Computed values

[PBEsol] Cr1 Pd6 Zn1 (space group #123), spins parallel: mean atomic volume = 14.1 Å³/atom
[r2SCAN] N4 Nb1 Si2 (space group #160): mean atomic volume = 11.0 Å³/atom
[r2SCAN] Ca2 O4 Ti1 (space group #55): mean atomic volume = 12.1 Å³/atom
[r2SCAN] Y2ScAlO (space group P4/mmm): mean atomic volume = 19.7 Å³/atom